r2SCAN+rVV10 gives Pnnm Zr2Se(010) on Pm-3n Cr3Si(111) an interfacial work of separation of 3.80 J m⁻², a minimum interfacial distance of 2.42 Å and a Φ(film) − Φ(substrate) of -0.44 eV.
DFT-r2SCAN gives Mg₂Pt₂In [#71] a wavelength of the dip in reflectivity of 460 nm and a minimum reflectance of the dip of 40 %.